When a phosphorus dopant on a tin site in non-crystalline ZnSnO (atomic ratio Zn:Sn:O = 20:20:60) (mean over sites, Fermi level at the valence band's top, against black P and grey Sn) is calculated with r2SCAN meta-GGA (remark: the same calculation in HSE06 failed its lab check; a learned potential made the glass), the defect formation energy (q = +1) is -2.70 eV.